With r2SCAN+SOC, we obtain for positive charge carriers (holes) in Ca₅Se₆Sr (C2/m) a highest power factor normalised by the relaxation time at 300 K of 5.8 ×10¹⁰ W/(m K² s), a highest power factor normalised by the relaxation time at 600 K of 16 ×10¹⁰ W/(m K² s) and a highest power factor normalised by the relaxation time at 900 K of 29 ×10¹⁰ W/(m K² s).
Calculations on AgBa₂Sr₆ (Fm-3m) with r2SCAN yield a mean atomic volume of 55.2 Å^3/atom.
Calculations on electrons in the conduction band of Ge₄Se₃Te (Pmn2₁) with HSE06+SOC yield a thermoelectric power (TEP) at 300 K with doping of 1e+18 per cubic centimetre of -463 uV/K, a thermoelectric power (TEP) at 300 K with doping of 1e+19 per cubic centimetre of -270 uV/K, a thermoelectric power (TEP) at 300 K with doping of 1e+20 per cubic centimetre of -110 uV/K and a thermoelectric power (TEP) at 300 K with doping of 1e+21 per cubic centimetre of -47 uV/K.
With LDA, we obtain for BiK₂S₄Y (P2/m) (remark: doubtful) a hole conductivity effective mass (directional harmonic mean) of 0.738 m₀.
With HSE06, we obtain for Cl₆IrMg (C2) a calculated Eg (direct) of 0.92 eV.
With r2SCAN+rVV10, we obtain for La3SeI7 (P3m1) an average net Bader charge per La atom of 1.87 e, an average net Bader charge per Se atom of -1.14 e and an average net Bader charge per I atom of -0.64 e.
With r2SCAN, we obtain for BaCa₈Sr₄ (C2/m) a mean density of states in a window of roughly ±0.4 eV centred on EF of 1.169 states/eV per atom, a G_VRH of 6.82 GPa, a Hill-averaged Young's modulus of 17.68 GPa, a Hill-averaged Poisson ratio of 0.296, a longitudinal sound velocity vl (polycrystalline) of 3.335 km s⁻¹ and a transverse elastic wave velocity in the polycrystal of 1.794 km s⁻¹.
Calculations on AgBSe₂ (P-1) with r2SCAN+SOC (remark: The undoped crystal's own electrons and holes change the coefficient by 10 μV/K or more up to 10¹⁸ per cm³ at 900 K, and the second set's often at heavier doping and lower temperature too. Those values hang on the gap, and on giving electrons and holes the same relaxation time. r2SCAN usually makes a gap too narrow. HSE06 gives these bands a gap of 1.67 eV) yield an intrinsic Seebeck coefficient at 600 K with DOS scattering of -756 uV/K and an intrinsic Seebeck coefficient at 900 K with DOS scattering of -507 uV/K.
With HSE06, we obtain for CeZn5 (P6/mmm) (remark: doubtful) a spin polarization near EF of 3.06 %.
Calculations on Au₈Mg₂Sb (C2/m) with r2SCAN yield an Au 5d contribution to N(EF) in states per eV per Au atom of 0.074, a Sb 5s contribution to N(EF) in states per eV per Sb atom of 0.049 and a Sb 5p contribution to N(EF) in states per eV per Sb atom of 0.66.
Calculations on the As–Cu complex (As_{Ga}–Cu_{Ga}) in zinc blende AsGa (F-43m) with r2SCAN (remark: at or just beyond a band edge in HSE06) yield a (-/2-) CTL above the VBM of 1.13 eV.
With r2SCAN+rVV10, we obtain for monoclinic As₂S₃(010) on an orthorhombic SrZrO₃(001) substrate an ideal work of separation (W_sep) of 0.572 J m-2, a smallest cross-interface atomic separation of 2.84 Å and an interface dipole of -0.122 eV.
Calculations on Nb₃W₃Zr₂ (Immm) with r2SCAN yield a mean density of states in a window of roughly ±0.2 eV centred on EF of 1.001 states/eV per atom.
With strained cells' levels (r2SCAN, without spin-orbit coupling), we obtain for NaSrHgBi (P42/mmc) a hole deformation potential Ξh of 2.5 eV.
With r2SCAN+rVV10 and r2SCAN, we obtain for ErCl3 (C2/m) a Fröhlich α (holes) of 5.72 and an average LO phonon energy of 29 meV.
Calculations on AgGa₂Y₆ (Immm) with r2SCAN yield an absorption cross section per unit volume of a small sphere in water from 400 to 700 nm of 24 μm²/μm³ and an absorption cross section per unit volume of a small sphere in water from 700 to 1350 nm of 5.8 μm²/μm³.
With HSE06+SOC, we obtain for positive charge carriers (holes) in BiRhS (P2₁3) a highest power factor normalised by the relaxation time at 300 K of 15 ×10¹⁰ W/(m K² s), a highest power factor normalised by the relaxation time at 600 K of 40 ×10¹⁰ W/(m K² s) and a highest power factor normalised by the relaxation time at 900 K of 59 ×10¹⁰ W/(m K² s).
Calculations on CoFeMn₆ (P4/mmm) with r2SCAN yield a DOS at EF of 0.35 per eV per atom.
With PET-OMat-S+D3(BJ) (machine-learned potential), we obtain for K₂LaSSbTe₃ (Pm) a formation energy of -1.10 eV per atom.
With r2SCAN+rVV10, we obtain for C₁₂H₂₄N₁₀O₈Zn (P-1) a ratio of bulk modulus to shear modulus of 3.24, a longitudinal wave speed cL of 4.51 km s⁻¹, a shear-wave speed cs of 2.11 km s⁻¹, a vm of 2.37 km s⁻¹, a characteristic Debye temperature Θ of 340 K and a lower limit of lattice thermal conductivity of 1.1 W m-1 K-1.
With r2SCAN+rVV10, we obtain for KSb2Se4 (P-1) a bulk modulus B of 21 GPa.
Calculations on GaPt₂SbZr₂ (I-42d) (at 600 K) with r2SCAN yield an ω at 50% κph accumulation of 56 cm⁻¹ and an ω at 90% κph accumulation of 116 cm⁻¹.
With r2SCAN+rVV10, we obtain for IrNaO₈S₂ (C2/m) a shear modulus of elasticity of 34 GPa and a modulus of elasticity of 84 GPa.
Calculations on Al₂TeY₅ (I4/mcm) with r2SCAN (remark: metallic, and in good metals electrons carry most of the heat) yield a ratio of bulk modulus to shear modulus of 2.11, a longitudinal wave speed cL of 4.34 km s⁻¹, a shear-wave speed cs of 2.34 km s⁻¹, a vm of 2.61 km s⁻¹, a characteristic Debye temperature Θ of 258 K and a lower limit of lattice thermal conductivity of 0.55 W m-1 K-1.
Calculations on holes in Mg2ZrSnO6 (R3) with r2SCAN+SOC (remark: The holes are so heavy that they may hop rather than move in bands, which the calculation assumes) yield a thermoelectric power (TEP) at 600 K with doping of 1e+18 per cubic centimetre of 890 uV/K, a thermoelectric power (TEP) at 600 K with doping of 1e+19 per cubic centimetre of 691 uV/K, a thermoelectric power (TEP) at 600 K with doping of 1e+20 per cubic centimetre of 493 uV/K and a thermoelectric power (TEP) at 600 K with doping of 1e+21 per cubic centimetre of 295 uV/K.
Calculations on Mg₆SnZn (P4/mmm) with r2SCAN yield a D(EF) with spin-orbit interaction of 0.37 per eV per atom.
Calculations on AlC₃Ho₃ (Pmma) with r2SCAN+D4 yield an E_exf of 240.2 meV Å⁻² and an E_exf (no vdW term) of 227.26 meV Å⁻².
With r2SCAN, we obtain for AmOF (R-3m) an electron occupation of the 6d subshell per americium atom of 1.1, a mean energy of the filled americium 6d states measured from the valence band edge of -4.75 eV, an electron occupation of the 5f subshell per americium atom of 6.2, a mean energy of the filled americium 5f states measured from the valence band edge of -0.60 eV, an electron occupation of the 2p subshell per oxygen atom of 4.8 and a mean energy of the filled oxygen 2p states measured from the valence band edge of -3.54 eV.
Calculations on cubic CoSi(100) on a matlockite-type BaHBr(001) substrate with r2SCAN+rVV10 yield a smallest cross-interface atomic separation of 2.49 Å and an interface dipole of 0.559 eV.
With r2SCAN, we obtain for Ir₄ScSr (F-43m) a DOS at EF of 0.93 per eV per atom.
With LDA, we obtain for Cu2SiSe3 (Cm) (Cm order) a calculated band gap of 0.00 eV.
Calculations on In3Te (R-3m) with r2SCAN+rVV10 yield a width of the hyperbolic region of 0.00 eV and a mean ε2 over 800–2500 nm (interband only, no Drude term) of 39.